DFT results

Crystal & Space group & Functional & Remark & Formation energy [eV per atom] \\
\hline
rhombohedral TaWS$_{3}$Se & R3m, no. 160 & r2SCAN+D3(BJ) & doubtful: it includes the strain energy of another functional's geometry & -1.00 \\